DFT results

Crystal & Symmetry & Case & Functional & Remark & Result \\
\hline
BaSi₂O₅ & Cmce, no. 64 & - & HSE06 hybrid DFT & - & calculated direct band gap 5.90 eV \\
Nb3VGa2C2 & P3m1 & - & r2SCAN meta-GGA & metallic, and in good metals electrons carry most of the heat & κe (Wiedemann–Franz, 300 K) 26 W m⁻¹ K⁻¹; ratio of bulk to shear moduli (K/G) 1.61; vl 6.70 km s⁻¹; sound velocity vT (shear mode) 3.90 km s⁻¹; vm 4.33 km s⁻¹; θ_Debye 537 K; κL,min 1.4 W m⁻¹ K⁻¹ \\
scandium chromium nitride (ScCrN₂) & R3̄m, no. 166 & (112̄6) facet, terminated by N over ScCr & r2SCAN meta-GGA & - & magnetic moment within the atomic spheres of the uppermost Cr atoms 1.82 μ_B \\
calcium hafnium thorium bromide (Ca₂HfThBr₁₂) & Pmm2, no. 25 & - & rVV10 & - & calculated maximum gap around the Fermi energy 1.141 eV; calculated E_LUMO − E_HOMO 1.141 eV \\
cesium actinium protactinium oxide (Cs₄AcPa₃O₁₂) & Im3̄m, no. 229 & - & r2SCAN meta-GGA & - & net magnetization 0.045 T; degree of spin polarisation at the Fermi energy -39 % \\
Rb4OBr2 & I4/mmm & - & r2SCAN+rVV10 & - & average Rb vibrational frequency ωav 67 cm^-1; average O vibrational frequency ωav 265 cm^-1; average Br vibrational frequency ωav 60 cm^-1 \\
PtSe₂(0001)/V(111) stack & - & - & r2SCAN+rVV10 & - & interfacial work of separation 2.52 J/m²; shortest interfacial contact distance 2.38 angstrom; work function difference (PtSe₂ minus V) 1.04 eV \\
barium silver gold arsenide (Ba₂AgAuAs₂) & P6̄m2, no. 187 & - & r2SCAN+rVV10 & - & interband contribution to ε2 at 0.5 eV 7.0; interband contribution to ε2 at 0.75 eV 6.8; interband contribution to ε2 at 1 eV 5.2; interband contribution to ε2 at 1.25 eV 4.5; interband contribution to ε2 at 1.5 eV 6.4; interband contribution to ε2 at 2 eV 11 \\